Task: estimate the r2SCAN+rVV10 result for AgIrCl6 (space group C2).
Answer: mean Bader charge on silver atoms 0.82 e, mean Bader charge on iridium atoms 1.24 e and mean Bader charge on chlorine atoms -0.34 e

Task: estimate the r2SCAN meta-GGA result for Y3Zn2Si4 (space group C2/m).
Answer: mean Bader charge on yttrium atoms 1.62 e, mean Bader charge on zinc atoms -0.58 e and mean Bader charge on silicon atoms -0.93 e

Q: What does r2SCAN+U give for copper(II) molybdate (space group P-1)?
A: The mean Bader charge on copper atoms is 1.30 e, the mean Bader charge on molybdenum atoms is 2.84 e and the mean Bader charge on oxygen atoms is -1.03 e.

Q: What does r2SCAN meta-GGA give for LaMgCuGe2 (space group I-4m2)?
A: The mean Bader charge on lanthanum atoms is 1.48 e, the mean Bader charge on magnesium atoms is 1.56 e, the mean Bader charge on copper atoms is -0.32 e and the mean Bader charge on germanium atoms is -1.36 e.

Task: estimate the r2SCAN meta-GGA result for Na5PaO5 (space group C2/m).
Answer: mean Bader charge on sodium atoms 0.85 e, mean Bader charge on protactinium atoms 2.85 e and mean Bader charge on oxygen atoms -1.42 e

Q: What does r2SCAN+rVV10 give for K8NbPbAs5 (space group C2/c)?
A: The mean Bader charge on potassium atoms is 0.75 e, the mean Bader charge on niobium atoms is 1.30 e, the mean Bader charge on lead atoms is 0.06 e and the mean Bader charge on arsenic atoms is -1.47 e.

Task: estimate the r2SCAN meta-GGA result for CaYPd6 (space group P4/mmm).
Answer: mean Bader charge on calcium atoms 1.33 e, mean Bader charge on yttrium atoms 1.75 e and mean Bader charge on palladium atoms -0.51 e

Task: estimate the r2SCAN meta-GGA result for Cs3RuOF5 (space group I4mm).
Answer: mean Bader charge on cesium atoms 0.92 e, mean Bader charge on ruthenium atoms 1.98 e, mean Bader charge on oxygen atoms -0.94 e and mean Bader charge on fluorine atoms -0.76 e

Task: estimate the r2SCAN meta-GGA result for BaLuSi4N7 (space group P63mc).
Answer: mean Bader charge on barium atoms 1.48 e, mean Bader charge on lutetium atoms 2.13 e, mean Bader charge on silicon atoms 3.14 e and mean Bader charge on nitrogen atoms -2.31 e

Task: estimate the r2SCAN+U+rVV10 result for cobalt(IV) oxide (space group Cm).
Answer: mean Bader charge on cobalt atoms 1.69 e and mean Bader charge on oxygen atoms -0.84 e

Q: What does r2SCAN meta-GGA give for Sc6P2Se3S (space group C2/m)?
A: The mean Bader charge on scandium atoms is 1.65 e, the mean Bader charge on phosphorus atoms is -1.98 e, the mean Bader charge on selenium atoms is -1.43 e and the mean Bader charge on sulfur atoms is -1.63 e.

Task: estimate the r2SCAN meta-GGA result for Mg2NbRh3 (space group P4/mmm).
Answer: mean Bader charge on magnesium atoms 1.58 e, mean Bader charge on niobium atoms 1.37 e and mean Bader charge on rhodium atoms -1.51 e